[PBEsol] rhombohedral tantalum titanium silicide TaTiSi₂ (#166): unit-cell volume (hexagonal axes) = 195.0 Å³, number of formula units Z = 3
[PET-OMat-S (machine-learned potential)] orthorhombic ordered Cd₀.₅Zn₀.₅Te (#25): volume of the conventional unit cell (4 atoms) = 131.3 Å³
[BLYP] cubic intermetallic TaNb₆Ag (#200): volume of the unit cell = 152.2 Å³, number of atoms in the cell = 8
[r2SCAN+D3(BJ)] Zr2S3OI4 (P1): conventional cell volume = 298.4 Å³, number of formula units Z = 1